With PET-OMAD-S (machine-learned potential), we obtain for ordered SrCl1.5I0.5 [P-6m2] a volume of the conventional unit cell (6 atoms) of 251.7 Å³.
Calculations on Fe5Ni [P-3m1] with r²SCAN yield a volume of the unit cell of 69.42 Å³, a number of atoms in the cell of 6 and a volume per atom of 11.57 Å³.
Calculations on RhPt5 [Cmmm] with PBEsol yield a cell volume V (12 atoms) of 177.3 Å³.
Calculations on HgZn3S3Te [R3m] with Stillinger-Weber (force field) yield a unit cell volume (hexagonal axes, 24 atoms) of 551.3 Å³ and a volume per atom of 22.97 Å³.